Computed values

revTPSS predicts that PdBiSn [R3m] has a density of states within about 0.2 eV of the Fermi level of 0.487 states/eV per atom.

HISS+SOC gives Ba2HfTiRh2As4 [C222] a density of states within about 0.2 eV of the Fermi level of 0.303 states/eV per atom.